| formula | space group | system | method | remark | result |
|---|---|---|---|---|---|
| CaSn(BO3)2 | R-3 | interstitial O | HSE | further charges may be stable | donor level (0/+) above Ev 0.77 eV; donor level (0/+) below Ec 5.11 eV; acceptor level (-/0) above Ev 3.09 eV; acceptor level (-/0) below Ec 2.79 eV; double acceptor level (2-/-) above Ev 3.31 eV; double acceptor level (2-/-) below Ec 2.57 eV |
| triclinic C12H10ClN3O4 | P-1 | - | r2SCAN+rVV10 | - | distance to the convex hull 347 meV/atom; cohesive energy 4.98 eV/atom; density ρ 1.68 g/cm³ |